According to r2SCAN meta-GGA, GaAu3Y4 in Pmm2 has an interband ε_2 at 3 eV of 5.3 and an interband ε_2 at 5 eV of 7.5.
According to r2SCAN+U shifted to the HSE06 gap, AlCoF5 in C2/m has a long-wavelength refractive index of 1.43, a high-frequency dielectric constant of 2.05, a 589 nm refractive index of 1.44, an optical anisotropy Δn in the long-wavelength limit of 0.018, a double refraction for 589 nm light of 0.019 and an Abbe number (ν_d) of 94.